Simulation summary

formula, space group, functional, remark, total magnetic moment [μB/formula unit]
MoFeIrGe, "R3m, no. 160", optB88-vdW, -, 0.00
W9PoO28(O2), "P-1, no. 2", r2SCAN+U, -, 0.00
indium monoselenide, "I4/mcm, no. 140", r2SCAN+rVV10, -, 0.00
Ca4Al2Si2O11, C2/c, r2SCAN+rVV10, -, 0.00
DyTaN2, "Pnma, no. 62", r2SCAN meta-GGA, 4f moments left out, 0.00
Ca7Mn3F20, "R-3m, no. 166", r2SCAN+U, -, 0.00
manganese hexafluorotitanate, "R-3, no. 148", rev-vdW-DF2, other calculations of this phase find no net moment, 5.00
CoCuAgAl2, "Cmcm, no. 63", r2SCAN meta-GGA, another spin order may be lower, 1.88
CaGdPt4, "F-43m, no. 216", r2SCAN meta-GGA, the magnetic order is undecided, 7.22
CdFeInTiO6, "Pmn2_1, no. 31", r2SCAN+U, -, 0.00
Ca2TiIr3, "P6_3/mmc, no. 194", r2SCAN meta-GGA, -, 0.00
Ta5SbSe3, "Cm, no. 8", r2SCAN+rVV10, -, 0.00
CrFeIr4Ge2, "R-3m, no. 166", PW91, another spin order may be lower, 6.91
MnFe5Al4, "P4/mmm, no. 123", TASK, another spin order may be lower, 13.59
ThIrH3, "P2_1/m, no. 11", r2SCAN meta-GGA, -, 0.00
hexagonal Fe3Sn, -, DFT (PBEsol), -, 6.85